Computed values

- tetragonal ZrFe2Cu (P-4m2, #115): DFT-r2SCAN unit cell volume 849.0 Å³, number of atoms in the cell 60
- orthorhombic In2AlN3 (Cmc21, #36): HSEsol unit cell volume (Z = 4) 317.8 Å³
- TaV2B4 (Immm): DFT-r2SCAN unit cell volume 127.1 Å³, number of formula units Z 2, volume per atom 9.080 Å³
- orthorhombic Mg5CdS3Se3 (Pmm2, #25): DFT-HSE06 conventional cell volume (12 atoms) 233.9 Å³
- tetragonal ZrPt2 (I4/mmm, #139): r²SCAN+D3(BJ)+SOC unit cell volume 103.0 Å³, number of formula units Z 2
- trigonal BaSn2Te3 (P-3m1, #164): DFT-PBEsol unit cell volume (Z = 1) 208.3 Å³
- TaGe (I41md): DFT-PBEsol volume of the conventional unit cell 140.0 Å³, number of atoms in the cell 8, volume per atom 17.49 Å³
- tetragonal Au5ZnSb (P4/mmm, #123): PET-MAD-S 1.6 (machine-learned potential) volume of the conventional unit cell 135.7 Å³, number of atoms in the cell 7
- CrSbTe (P213): DFT-r2SCAN conventional cell volume (12 atoms) 297.2 Å³, volume per atom 24.77 Å³
- monoclinic PdCo2Sn4 (C2/m, #12): HISS unit cell volume (14 atoms) 251.9 Å³
- tetragonal Ag2(SH)Cl (P4mm, #99): r²SCAN+rVV10 cell volume V (Z = 1) 90.55 Å³
- monoclinic Sc2AlInN4 (Cm, #8): r²SCAN+D3(BJ) unit cell volume 173.1 Å³, number of atoms in the cell 16, volume per atom 10.82 Å³
- rhombohedral LaOF (R-3m): r²SCAN+rVV10 volume of the conventional unit cell (hexagonal axes) 283.4 Å³, number of atoms in the cell 18, volume per atom 15.74 Å³
- tetragonal BaVO2H (P4/mmm, #123): SevenNet-l3i5 (machine-learned potential) cell volume 66.42 Å³, number of atoms in the cell 5, volume per atom 13.28 Å³
- tetragonal ScRh3B (P4/m, #83): DFT-r2SCAN unit cell volume (Z = 15) 1036 Å³
- tetragonal RbAlO2 (I-42d, #122): revTPSS volume of the unit cell 250.8 Å³, number of formula units Z 4
- orthorhombic ordered Ga0.75Al0.25As (Amm2, #38): RPBE+D3 cell volume V (16 atoms) 373.5 Å³, volume per atom 23.35 Å³
- langasite-type Ca3Ga3TaSi2O14: r²SCANh cell volume V 281.8 Å³, number of atoms in the cell 23
- Sr3SiO5 (P4/ncc): DFT-r2SCAN cell volume V (36 atoms) 521.6 Å³, volume per atom 14.49 Å³
- orthorhombic K2TiS3 (Cmcm, #63): r²SCAN+rVV10 cell volume V 622.6 Å³, number of formula units Z 4, volume per atom 25.94 Å³
- tetragonal Ra2HfO4 (I4/mmm, #139): DFT-r2SCAN unit-cell volume 247.1 Å³, number of formula units Z 2
- KHf2N3 (P-3m1): DFT-r2SCAN unit cell volume 82.68 Å³, number of formula units Z 1
- orthorhombic LiC (Immm, #71): DFT-PBE conventional cell volume (8 atoms) 96.12 Å³
- monoclinic SiP (C2/m, #12): r²SCAN+D3(BJ) volume of the conventional unit cell (24 atoms) 490.4 Å³